Computed values

Ba3MgRe2O9 (P-3m1); r²SCAN; size of the spin moment per rhenium atom with spin-orbit interaction included: 0.65 Bohr magnetons
CuGaSiSe4 (I-4); r²SCAN; optical permittivity ε_opt: 7.46; ionic dielectric constant ε_ion: 2.29; refractive index: 2.73; refractive index anisotropy (Δn): 0.028; reflectivity below the band gap: 0.215; high-frequency polarizability α_∞: 26.6 Å³ per formula unit
LaIr2Sn2 (P21/m); r²SCAN; plasma frequency: 3.30 eV; r.m.s. Fermi speed: 3.69 ×10⁵ m/s; ρ_0λ product: 18.7 ×10⁻¹⁶ Ω m²; smallest intraband plasma frequency: 1.92 eV; maximum plasma energy ħω_p: 4.34 eV; product of bulk resistivity and mean free path (ρ_0λ) along the optimal axis: 11.1 ×10⁻¹⁶ Ω m²
Co3Bi (P4/nmm); r²SCAN+rVV10; enthalpy of formation: 0.17 eV atom⁻¹
Nb6CrRu5 (Cmmm); r²SCAN; imaginary dielectric function ε_2 (interband only) at 0.5 eV: 111; imaginary dielectric function ε_2 (interband only) at 0.75 eV: 63; imaginary dielectric function ε_2 (interband only) at 1 eV: 43; imaginary dielectric function ε_2 (interband only) at 1.25 eV: 34; imaginary dielectric function ε_2 (interband only) at 1.5 eV: 31; imaginary dielectric function ε_2 (interband only) at 2 eV: 33
YAgSe2 (C2/m), (100) plane strained biaxially by -3%; HSE06; theoretical lowest direct bandgap: 2.344 eV
SrAuZn (Pnma); r²SCAN; wavelength of the reflectance dip: 630 nm; reflectivity at the dip wavelength: 51 %
CsTaB2O6 (Pmn21), O vacancy, Wyckoff 2a (0, 0.04, 0.38), at the chemical potential limit that most favors the defect; r²SCAN with HSE06 band edges (remark: further charges may be stable); formation energy (charge +2, Fermi level at VBM): -6.14 eV; formation energy (charge +1, Fermi level at VBM): -2.22 eV
Mo2CrIr5 (Amm2); r²SCAN; logarithmic volume derivative of the magnetic moment: 2.94; incompressibility K: 315 GPa
YBi2O4I (P4/mmm); HSE06; theoretical band gap E_g: 2.17 eV
4H-silicon carbide, complex of a B-for-C substitution and a Mg-for-Si substitution; r²SCAN (remark: B_C–Mg_Si can rearrange into a lower defect); (−/2−) thermodynamic transition level above the valence band edge: 1.44 eV; (2−/3−) thermodynamic transition level above the valence band edge: 2.68 eV
Na3Pt7B2 (R-3m); r²SCAN; intraband plasma energy at the r2SCAN level: 4.85 eV; r2SCAN resistivity of a square wire of width 8 nm at room temperature: 26.0 μΩ-cm; Ziman resistivity ρ_e-ph at T = 77 K (r²SCAN): 3.95 μΩ-cm; electron momentum relaxation time at room temperature (Drude model): 10.1 fs; phonon-limited temperature coefficient of resistivity α (r2SCAN, 300 K): 0.360 % per K; maximum-to-minimum directional resistivity ratio from the r²SCAN functional: 1.39
LaYAgGa (F-43m); r²SCAN; g(E_F): 0.64 per eV per atom
Cs2U3Se8 (C2/m); r²SCAN+rVV10; electron mass parallel to the b-axis: 0.26 m₀
TlBa5I4 (I4/m); r²SCAN+rVV10; unscreened intraband plasma energy: 1.83 eV; lowest bare plasma energy over all polarisations: 1.67 eV; energy of the lowest-lying plasmon: 7.83 eV; solar absorptance of an opaque sample: 65 %; luminous transmittance of a 10 nm thick film: 63 %; width of the hyperbolic frequency range: 0.00 eV
lead bromide iodide (Pnma), I self-interstitial; r²SCAN+rVV10 with HSE06 band edges (remark: further charges may be stable); 0–0 transition energy for electron capture starting from charge state 0: 1.66 eV; Franck–Condon shift for electron capture at charge 0: 0.82 eV; average phonon energy for electron capture in charge state 0: 13 meV; lower bound on the HR factor for electron capture at charge 0: 60.9; classical CC-diagram barrier to nonradiative electron trapping by a defect of charge 0: 0.21 eV; emission peak energy for radiative electron capture in charge state 0: 0.83 eV